{"compound": "ZrWAlC", "space_group": "No. 186", "method": "DFT-PBEsol", "density [g/cm³]": 8.878, "mean distance to the nearest neighbour [Å]": 2.321, "lattice constant a [Å]": 3.115, "lattice constant c [Å]": 13.98, "mean distance from the Zr site to its 3 nearest neighbours [Å]": 2.247}